Calculated properties

Q: What does r2SCAN meta-GGA give for Ba4TiIr2O10 (Cmc21)?
A: The E$_{hull}$ is 0.0 meV atom⁻¹, the atomisation energy per atom is 5.72 eV atom⁻¹, the calculated density is 7.49 g/cm^3 and the formation enthalpy with spin-orbit coupling is -2.470 eV atom⁻¹.

Task: estimate the r2SCAN+rVV10 result for Cs$_{4}$La$_{3}$ErS$_{8}$ (R$\bar{3}$m).
Answer: E$_{hull}$ 13 meV atom⁻¹ and calculated density 4.56 g/cm^3

Q: What does r2SCAN+U give for NaLiMoCl$_{6}$ (P$\bar{3}$1c)?
A: The E$_{hull}$ is 9 meV atom⁻¹ and the calculated density is 2.64 g/cm^3.

Task: estimate the r2SCAN meta-GGA result for monoclinic BaCuIrO₆ (#5).
Answer: E$_{hull}$ 76 meV atom⁻¹, atomisation energy per atom 4.55 eV atom⁻¹, calculated density 6.13 g/cm^3 and formation enthalpy with spin-orbit coupling -1.215 eV atom⁻¹

Task: estimate the r2SCAN meta-GGA result for Ca2HfH8 (Imm2).
Answer: E$_{hull}$ 0.0 meV atom⁻¹, atomisation energy per atom 3.22 eV atom⁻¹, calculated density 4.27 g/cm^3 and formation enthalpy with spin-orbit coupling -0.560 eV atom⁻¹

Q: What does r2SCAN meta-GGA give for Ce$_{2}$N$_{2}$Te (I4/mmm)?
A: The E$_{hull}$ is 0.0 meV atom⁻¹, the atomisation energy per atom is 5.75 eV atom⁻¹, the calculated density is 7.08 g/cm^3 and the formation enthalpy with spin-orbit coupling is -1.798 eV atom⁻¹.

Task: estimate the r2SCAN meta-GGA result for AgAsS (Pnma).
Answer: E$_{hull}$ 17 meV atom⁻¹, atomisation energy per atom 3.02 eV atom⁻¹ and calculated density 5.08 g/cm^3

Task: estimate the r2SCAN+rVV10 result for Ba$_{2}$ZrSe$_{2}$S$_{2}$ (I4/mmm).
Answer: E$_{hull}$ 0.0 meV atom⁻¹, atomisation energy per atom 5.36 eV atom⁻¹ and calculated density 4.82 g/cm^3